Simulation summary

In3AlSb4 (Pm) by r2SCAN → unit cell volume 269.1 Å³, number of atoms in the cell 8
Zn2ScSn (P4/mmm) by LDA → volume of the unit cell 68.78 Å³, number of formula units Z 1